Computed values

When Ce3Si2S8Br (C2/c) is calculated with r²SCAN, the cell volume V is 1346 Å³ and the number of atoms in the cell is 56.
We ran MACE-MPA-0 (machine-learned potential) on monoclinic La₂TaNbO₈ (#3) and found that its unit cell volume is 169.2 Å³ and its number of formula units Z is 1.
We ran r²SCAN on monoclinic Cs₇Ag₄ (#12) and found that its unit cell volume is 1813 Å³ and its number of atoms in the cell is 22.
When 3R-molybdenum sulfide selenide (#160) is calculated with vdW-DF-cx, the unit cell volume (hexagonal axes, 9 atoms) is 168.6 Å³.
When ZrTiTe3 (P21/m) is calculated with PET-OMAD-S (machine-learned potential), the volume of the conventional unit cell is 252.0 Å³ and the number of atoms in the cell is 10.
When monoclinic Ca₃YMn₄O₁₂ (#6) is calculated with r²SCAN+U, the unit cell volume (20 atoms) is 211.8 Å³.
We ran r²SCAN on monoclinic MgNi₃P₂ (#12) and found that its volume of the conventional unit cell is 448.6 Å³ and its number of formula units Z is 6.
We ran PBEsol on cubic ordered GaSb₀.₂₅As₀.₇₅ (#215) and found that its unit-cell volume is 193.0 Å³ and its number of atoms in the cell is 8.
We ran OFR2 on tetragonal NbCu₂Al (#123) and found that its conventional cell volume (4 atoms) is 54.59 Å³ and its volume per atom is 13.65 Å³.
We ran r²SCAN on trigonal Y₃Rh₂ (#164) and found that its cell volume V is 118.1 Å³ and its number of atoms in the cell is 5.
We ran vdW-DF3-opt2 on monoclinic tungsten sulfoselenide (#7) and found that its volume of the unit cell (Z = 8) is 462.5 Å³ and its volume per atom is 19.27 Å³.
When cubic Hf₂Cu₆C (#225) is calculated with PBEsol, the unit cell volume (36 atoms) is 465.3 Å³.
We ran r²SCAN on rhombohedral LiFe₆Ge₄ (#166) and found that its volume of the unit cell (hexagonal axes) is 433.6 Å³, its number of formula units Z is 3 and its volume per atom is 13.14 Å³.
We ran r²SCAN+rVV10 on orthorhombic ScSeCl (#59) and found that its unit cell volume (Z = 2) is 148.0 Å³.
When cubic silver(I) oxide is calculated with WC, the conventional cell volume is 106.2 Å³ and the number of formula units Z is 2.
When Cu (Fm-3m) is calculated with WC, the conventional cell volume is 45.28 Å³, the number of atoms in the cell is 4 and the volume per atom is 11.32 Å³.